Calculated properties

Calculations on Ti6PdPt in Pm-3 with DFT (PBEsol) yield a cell volume of 124.2 Å³ and a number of atoms in the cell of 8.
Calculations on Na2 O4 Pd3 in Immm, no. 71 with r²SCAN+rVV10 yield a cell volume of 216.2 Å³, a number of formula units Z of 2 and a volume per atom of 12.01 Å³.
With DFT (r2SCAN), we obtain for Li3 S8 Sb1 Zn4 in P4̄, no. 81 a cell volume of 328.2 Å³, a number of atoms in the cell of 16 and a volume per atom of 20.51 Å³.
With SevenNet-0 (machine-learned potential), we obtain for Co1 Ru7 in R3̄m, no. 166 a cell volume (hexagonal axes, 24 atoms) of 323.1 Å³.